Computed values

The point defect Mg_{Si} in HT-clinoenstatite magnesium metasilicate (defect formation energy minimized over growth conditions) was studied in r²SCAN with HSE06 band edges, where its formation energy in the +2 charge state with the Fermi level at the valence band maximum equals 3.53 eV, its formation energy in the +1 charge state with the Fermi level at the valence band maximum equals 3.24 eV, its formation energy in the -1 charge state with the Fermi level at the valence band maximum equals 6.39 eV and its formation energy in the -2 charge state with the Fermi level at the valence band maximum equals 9.60 eV.
The point defect Se_{Sb} in monoclinic BaSb2Se4 (space group P21/c) (4e site at (0.01, 0.51, 0.36), most favorable growth conditions for the defect) was studied in r²SCAN+rVV10 with HSE06 band edges (remark: further charges may be stable), where its formation energy in the +1 charge state with the Fermi level at the valence band maximum equals 0.01 eV and its formation energy in the -1 charge state with the Fermi level at the valence band maximum equals 1.37 eV.